formula & symmetry & method & remark & result \\
\hline
orthorhombic ZnCaBaAs$_{2}$ & No. 36 & r2SCAN and r2SCAN+rVV10 & signs depend on the cell's orientation & ionic Pockels coefficient r33 2.35 pm/V; ionic Pockels coefficient r13 -0.47 pm/V; ionic Pockels coefficient r51 -0.32 pm/V; ionic Pockels coefficient r23 -0.05 pm/V; ionic Pockels coefficient r42 -0.22 pm/V \\
tetragonal V$_{2}$ZrCaO$_{8}$ & No. 119 & DFT-r2SCAN & signs depend on the cell's orientation & ionic Pockels coefficient r13 4.06 pm/V; ionic Pockels coefficient r51 2.99 pm/V \\
monoclinic AlGaBaO$_{4}$ & No. 5 & DFT-r2SCAN & signs depend on the cell's orientation & ionic Pockels coefficient r32 -1.77 pm/V; ionic Pockels coefficient r43 -1.43 pm/V; ionic Pockels coefficient r61 0.99 pm/V; ionic Pockels coefficient r22 -1.36 pm/V; ionic Pockels coefficient r52 0.75 pm/V; ionic Pockels coefficient r41 0.72 pm/V \\
NaSr3Be3(BO3)3F4 & R3m & DFT-r2SCAN & signs depend on the cell's orientation & ionic Pockels coefficient r22 -0.25 pm/V; ionic Pockels coefficient r33 0.00 pm/V; ionic Pockels coefficient r13 0.05 pm/V; ionic Pockels coefficient r51 0.03 pm/V \\
SiTe & Cmc21 & r2SCAN and r2SCAN+rVV10 & signs depend on the cell's orientation & ionic Pockels coefficient r33 10.6 pm/V; ionic Pockels coefficient r23 4.33 pm/V; ionic Pockels coefficient r42 0.80 pm/V; ionic Pockels coefficient r51 -0.28 pm/V; ionic Pockels coefficient r13 -1.05 pm/V \\
rhombohedral InBi$_{3}$Se$_{6}$ & No. 160 & r2SCAN and r2SCAN+rVV10 & signs depend on the cell's orientation & ionic Pockels coefficient r33 -1.52 pm/V; ionic Pockels coefficient r22 -1.54 pm/V; ionic Pockels coefficient r51 1.51 pm/V; ionic Pockels coefficient r13 0.15 pm/V \\
Cu2MgSiTe4 & I-42m & r2SCAN and r2SCAN+rVV10 & signs depend on the cell's orientation & ionic Pockels coefficient r63 -0.41 pm/V; ionic Pockels coefficient r41 0.04 pm/V \\
GaAlSeS & P3m1 & r2SCAN and r2SCAN+rVV10 & signs depend on the cell's orientation & ionic Pockels coefficient r33 -0.18 pm/V; ionic Pockels coefficient r22 -0.11 pm/V; ionic Pockels coefficient r51 -0.07 pm/V; ionic Pockels coefficient r13 -0.04 pm/V \\
Na2In2SiS6 & Cc & DFT-r2SCAN & signs depend on the cell's orientation & ionic Pockels coefficient r11 -0.69 pm/V; ionic Pockels coefficient r53 0.23 pm/V; ionic Pockels coefficient r31 0.20 pm/V; ionic Pockels coefficient r51 -0.51 pm/V; ionic Pockels coefficient r23 -0.41 pm/V; ionic Pockels coefficient r33 -0.34 pm/V \\
tetragonal In$_{5}$AgSe$_{8}$ & No. 111 & r2SCAN and r2SCAN+rVV10 & signs depend on the cell's orientation & ionic Pockels coefficient r41 1.21 pm/V; ionic Pockels coefficient r63 1.13 pm/V \\
La2Cu2O2TeSe & P4mm & DFT-r2SCAN & signs depend on the cell's orientation & ionic Pockels coefficient r51 1.17 pm/V; ionic Pockels coefficient r33 0.65 pm/V; ionic Pockels coefficient r13 -0.45 pm/V \\
cubic TiInAu$_{3}$Te$_{4}$ & No. 215 & r2SCAN and r2SCAN+rVV10 & signs depend on the cell's orientation & ionic Pockels coefficient r41 -2.63 pm/V \\
ZnIn2SeS3 & P1 & r2SCAN and r2SCAN+rVV10 & signs depend on the cell's orientation & ionic Pockels coefficient r63 -1.02 pm/V; ionic Pockels coefficient r52 -0.52 pm/V; ionic Pockels coefficient r41 -0.50 pm/V; ionic Pockels coefficient r43 -0.19 pm/V; ionic Pockels coefficient r22 -0.23 pm/V; ionic Pockels coefficient r62 -0.13 pm/V \\
cubic Al$_{3}$Na$_{4}$Si$_{3}$O$_{12}$Cl & No. 218 & DFT-r2SCAN & signs depend on the cell's orientation & ionic Pockels coefficient r41 0.14 pm/V \\
orthorhombic Hg$_{2}$MgTe$_{3}$ & No. 36 & r2SCAN and r2SCAN+rVV10 & signs depend on the cell's orientation & ionic Pockels coefficient r33 -5.07 pm/V; ionic Pockels coefficient r23 2.54 pm/V; ionic Pockels coefficient r51 2.10 pm/V; ionic Pockels coefficient r42 1.56 pm/V; ionic Pockels coefficient r13 1.57 pm/V \\
tetragonal SnGaCuS$_{4}$ & No. 82 & DFT-r2SCAN & signs depend on the cell's orientation & ionic Pockels coefficient r63 1.88 pm/V; ionic Pockels coefficient r41 1.10 pm/V; ionic Pockels coefficient r13 0.12 pm/V; ionic Pockels coefficient r51 0.31 pm/V \\
sillenite-type Bi$_{12}$SiO$_{20}$ & - & DFT-r2SCAN & signs depend on the cell's orientation & ionic Pockels coefficient r41 -2.03 pm/V \\
hexagonal Ta$_{4}$SrO$_{11}$ & No. 182 & DFT-r2SCAN & signs depend on the cell's orientation & ionic Pockels coefficient r41 -0.84 pm/V \\
defect chalcopyrite Ga$_{2}$ZnS$_{4}$ & - & DFT-r2SCAN & signs depend on the cell's orientation & ionic Pockels coefficient r41 -0.41 pm/V; ionic Pockels coefficient r63 -0.31 pm/V; ionic Pockels coefficient r51 0.06 pm/V; ionic Pockels coefficient r13 0.05 pm/V \\
tetragonal CdAg$_{2}$SiS$_{4}$ & No. 121 & DFT-r2SCAN & signs depend on the cell's orientation & ionic Pockels coefficient r41 1.70 pm/V; ionic Pockels coefficient r63 1.09 pm/V \\
monoclinic VBiO$_{4}$ & No. 5 & DFT-r2SCAN & signs depend on the cell's orientation & ionic Pockels coefficient r43 8.24 pm/V; ionic Pockels coefficient r41 6.17 pm/V; ionic Pockels coefficient r22 3.48 pm/V; ionic Pockels coefficient r32 2.28 pm/V; ionic Pockels coefficient r52 0.89 pm/V; ionic Pockels coefficient r12 1.66 pm/V \\
tetragonal Ca$_{4}$Al$_{6}$O$_{16}$S & No. 82 & DFT-r2SCAN & signs depend on the cell's orientation & ionic Pockels coefficient r63 0.65 pm/V; ionic Pockels coefficient r41 0.59 pm/V; ionic Pockels coefficient r13 -0.38 pm/V; ionic Pockels coefficient r51 -0.03 pm/V \\
monoclinic Cu$_{2}$B$_{2}$Se$_{3}$S & No. 5 & DFT-r2SCAN & signs depend on the cell's orientation & ionic Pockels coefficient r63 -0.18 pm/V; ionic Pockels coefficient r12 0.16 pm/V; ionic Pockels coefficient r61 0.10 pm/V; ionic Pockels coefficient r52 0.02 pm/V; ionic Pockels coefficient r32 0.17 pm/V; ionic Pockels coefficient r43 0.20 pm/V \\